DFT results

According to DFT-PBEsol, La₅YAu₄Ga₂ in I4mm has a lowest zone-center optical phonon frequency (negative if imaginary) of 27.62 cm-1.
At the PET-OMAD-S (machine-learned potential) level, Zn₂CdHgS₃Se in Pm (+1.2% biaxial strain in the (001) plane) shows a lowest zone-center optical phonon frequency (negative if imaginary) of 28.21 cm-1.
At the DFT-HSE06 level, Ta₂InC in R3m shows a lowest zone-center optical phonon frequency (negative if imaginary) of 81.57 cm-1.
According to DFT-PBEsol, Ga4B2As5Sb in P3m1 has a lowest zone-center optical phonon frequency (negative if imaginary) of 31.82 cm-1.
According to DFT-HSE06, SrGaP in P4/nmm has a lowest zone-center optical phonon frequency (negative if imaginary) of -57.50 cm-1.
According to r2SCAN+D3(BJ), NOClF4 in I4cm (at 1.5 GPa) has a lowest zone-center optical phonon frequency (negative if imaginary) of 65.72 cm-1.
At the DFT-PBEsol level, RbLi2LaCl6 in R-3 shows a lowest zone-center optical phonon frequency (negative if imaginary) of 46.81 cm-1.
At the SevenNet-0 (machine-learned potential) level, Cu₃AsS₄ in P-43m (at 0.5 GPa) shows a lowest zone-center optical phonon frequency (negative if imaginary) of 52.95 cm-1.
According to DFT-PBEsol, Mg2Si2P3Sb in C2 (on the lattice of Mg2Si2P3As) has a lowest zone-center optical phonon frequency (negative if imaginary) of 69.54 cm-1.
At the DFT-HSE06 level, Ba2HfOS3 in Immm shows a lowest zone-center optical phonon frequency (negative if imaginary) of 11.29 cm-1.
At the DFT-HSE06 level, Mg₂Y₂LuIn in P-3m1 (+1.5% biaxial strain in the (0001) plane) shows a lowest zone-center optical phonon frequency (negative if imaginary) of 76.25 cm-1.
According to DFT-HSE06, ZnCd₂Se₃ in P3m1 (-1% uniaxial strain along [0001]) has a lowest zone-center optical phonon frequency (negative if imaginary) of 24.10 cm-1.
At the PET-MAD-S 1.6 (machine-learned potential) level, In2SnS in R-3m shows a lowest zone-center optical phonon frequency (negative if imaginary) of 68.15 cm-1.
At the DFT-r2SCAN level, Pt5Pd in Cmmm (+3% shear strain between [001] and [100]) shows a lowest zone-center optical phonon frequency (negative if imaginary) of 99.84 cm-1.
At the GFN1-xTB (tight binding) level, B1 TiC (-1.5% uniaxial strain along [001]) shows a lowest zone-center optical phonon frequency (negative if imaginary) of 365.5 cm-1.
According to DFT-r2SCAN, Pb₃SnO₆ in R-3 has a lowest zone-center optical phonon frequency (negative if imaginary) of 64.77 cm-1.